1. KMg2BiTe in Pnma: HSE06+D3 unit cell volume 586.6 Å³, number of atoms in the cell 20, volume per atom 29.33 Å³
2. SrBaCu2As2 in P-3m1: PBEsol unit cell volume 137.2 Å³, number of formula units Z 1
3. CaCo2Sn2 in I4/mmm: PBEsol unit cell volume (10 atoms) 193.0 Å³
4. WSSe in Cm: rVV10 unit cell volume 240.0 Å³, number of formula units Z 4
5. TiFe6Ge in P4/mmm: r2SCAN unit cell volume 98.56 Å³, number of atoms in the cell 8, volume per atom 12.32 Å³
6. CaZnUO5 in P2_1/c: r2SCAN unit cell volume (32 atoms) 440.0 Å³
7. V2CrB6 in P6/mmm: r2SCAN unit cell volume (9 atoms) 70.38 Å³
8. KF in Fm-3m: r2SCAN unit cell volume 150.3 Å³, number of atoms in the cell 8
9. CoSi in Pnma: HISS unit cell volume 87.21 Å³, number of atoms in the cell 8
10. Hf2TaNbS4Se4 in C2/m: r2SCAN+rVV10 unit cell volume 532.5 Å³, number of formula units Z 2
11. CaMgZn in I4mm: PET-OMat-S (machine-learned potential) unit cell volume 147.2 Å³, number of atoms in the cell 6, volume per atom 24.54 Å³
12. LiZrPdAl in P-43m: mBEEF unit cell volume 252.2 Å³, number of atoms in the cell 16, volume per atom 15.76 Å³
13. Zr3TiTa4Ge4 in Amm2: PBEsol unit cell volume 428.8 Å³, number of formula units Z 2
14. VTa2Si2 in P4/mbm: r2SCAN unit cell volume 148.3 Å³, number of formula units Z 2
15. Cs2BaMnBr6 in P-3m1: PBEsol unit cell volume (Z = 1) 395.9 Å³, volume per atom 39.59 Å³
16. ZrGeO3 in R-3: HSE06+D3 unit cell volume (hexagonal axes, Z = 6) 453.0 Å³